Simulation summary

Ti3Pt2Zn in Pmma was studied in optB86b-vdW, where its density of states within about 0.4 eV of the Fermi energy equals 0.966 states/eV per atom.

CoNi₅Te₈ in No. 216 was studied in LAK, where its density of states within about 0.4 eV of the Fermi energy equals 0.575 states/eV per atom.

Within DFT (PBEsol), the Zn_As defect in Ni₅As in No. 12 (substitution level 1/6) is found to have a density of states within about 0.4 eV of the Fermi energy of 1.393 states/eV per atom, a spin polarisation of the electronic states near the Fermi level of -8.57 %, a net μ_spin per cell of 2.355 Bohr magnetons and a largest local magnetic moment (spin contribution) of 0.183 Bohr magnetons.

A neutral In interstitial in ZrPtIn5 in P4/mmm (28-atom cell) was studied in r2SCAN+SOC, where its density of states within about 0.4 eV of the Fermi energy equals 0.450 states/eV per atom.

Within optB88-vdW, the Hf_Zr defect (site 2 of 2) in Zr₄GaN₂S in No. 187 (substitution level 1/16) is found to have a density of states within about 0.4 eV of the Fermi energy of 0.406 states/eV per atom.

Within TASK, LuNbCo₄ in No. 216 (remark: doubtful: the cells may be in different spin or electronic states, so their differences needn't come from the stated change) is found to have a density of states within about 0.4 eV of the Fermi energy of 1.111 states/eV per atom.

Within r2SCAN meta-GGA, Li3Cu2 in Fmmm is found to have a density of states within about 0.4 eV of the Fermi energy of 0.336 states/eV per atom and a maximum zone-centre vibrational frequency of the computational cell of 446.1 cm⁻¹.

The Se_In defect (site 1 of 2) in InSb-IV in No. 63 (substitution level 1/12) was studied in vdW-DF2, where its density of states within about 0.4 eV of the Fermi energy equals 0.416 states/eV per atom.

Ir₂Rh₄Al₃Ga₃ in No. 47 was studied in HSE03+SOC, where its density of states within about 0.4 eV of the Fermi energy equals 0.265 states/eV per atom.

Within DFT-LDA, HfZr₃SiN₂ in No. 5 is found to have a density of states within about 0.4 eV of the Fermi energy of 0.538 states/eV per atom.

Within r2SCAN meta-GGA, Pt₃AuPd₂Cu₆ in No. 107 ((100) in-plane biaxial strain of +3%) (remark: doubtful: the average over energy may be far from the value at the Fermi level itself, and can even change the other way) is found to have a density of states within about 0.4 eV of the Fermi energy of 0.716 states/eV per atom.

Within DFT (PBEsol), WAs in No. 63 ((001) in-plane biaxial strain of +3%) is found to have a density of states within about 0.4 eV of the Fermi energy of 0.604 states/eV per atom, an E(ε) − E(0) of 19.96 meV per atom and a mean in-plane normal stress in the tension-positive convention of 3.740 GPa.

Within DFT-LDA, Ga₃Al₅N₇P in No. 156 is found to have a density of states within about 0.4 eV of the Fermi energy of 0.063 states/eV per atom.

The Au_Ir defect (next to 6 Ir, 2 Ru and 5 Si) in RuIr₃Si₂ in No. 26 (substitution level 1/12) was studied in HSEsol, where its density of states within about 0.4 eV of the Fermi energy equals 0.308 states/eV per atom.

Within TM, the Mo_Sc defect in NiAs-type ScTe in No. 194 (substitution level 1/24) is found to have a density of states within about 0.4 eV of the Fermi energy of 0.792 states/eV per atom.

The Si_As defect in Pd₅CuAs in No. 123 (substitution level 1/4) was studied in DFT (PBEsol), where its density of states within about 0.4 eV of the Fermi energy equals 0.647 states/eV per atom.